When Cs2IrTe3O12 (C2/m) is calculated with DFT-HSE06, the maximum magnitude of the atomic-sphere moment μ(Ir) is 0.50 Bohr magnetons.

When Cr2SeS3 (P3m1) (at 600 K) is calculated with r2SCAN+rVV10, the 50% thermal conductivity accumulation frequency is 90 cm-1 and the 90% thermal conductivity accumulation frequency is 171 cm-1.

We ran DFT-HSE06 on Sr2Cu7O9 (P2/m) and found that its formation enthalpy is -1.18 eV per atom.

We ran DFT-r2SCAN on Be2(BO3)F (R-3c) and found that its E_hull is 0.0 meV/atom, its crystal binding energy relative to isolated atoms is 6.32 eV per atom and its crystallographic density Dx is 2.24 g/cc.

When Y2Ru2Al (Immm) is calculated with DFT-r2SCAN, the B0 is 113 GPa.

When a neutral missing Cd atom in ordered Cd0.5Zn0.5SiAs2 (I-4) (μ_Cd at the Cd-rich limit) is calculated with DFT-r2SCAN, the formation energy E_f is 2.47 eV.

When ScMn3B2 (P6/mmm) is calculated with DFT-r2SCAN, the bare plasma frequency ωpl is 3.77 eV, the rms band velocity at the Fermi level is 3.71 ×10⁵ m/s, the ρ0 × λ is 14.1 ×10⁻¹⁶ Ω m², the ωp,min is 2.77 eV, the highest plasma frequency ωp in any direction is 5.24 eV and the electrical resistivity times electron mean free path (ρ·λ) for transport along the best axis is 8.19 ×10⁻¹⁶ Ω m².

We ran r2SCAN shifted to the HSE06 gap on Rb5LaMo4O16 (P2/m) and found that its RI (long-wavelength limit) is 1.83, its optical permittivity ε_opt is 3.34, its n(589 nm) is 1.86, its long-wavelength Δn is 0.033, its Δn(589 nm) is 0.035 and its Abbe number Vd is 34.

When Al on Zr's site in Zr2WO4(PO4)2 (Pbcn) is calculated with r2SCAN with HSE06 band edges (remark: further charges may be stable), the emission linewidth at 300 K for electron capture by the 0 charge state is 0.87 eV.

We ran DFT-r2SCAN on Hf4CoPt (I422) and found that its main component Vzz of the EFG tensor at Co is -3.26 ×10²¹ V/m² and its electric field gradient asymmetry η at the cobalt nucleus is 0.11.

We ran DFT-r2SCAN on Ba2Ag2Au3 (Cmcm) and found that its ratio of absorption cross-section to particle volume for a small sphere suspended in water at wavelengths of 400 to 700 nm is 30 μm²/μm³ and its ratio of absorption cross-section to particle volume for a small sphere suspended in water at wavelengths of 700 to 1350 nm is 6.5 μm²/μm³.

When the (11-20) surface of Cu6Al (R-3m) (3.9 Å film) is calculated with HISS, the DOS near EF (about ±0.2 eV) is 0.279 states/eV per atom.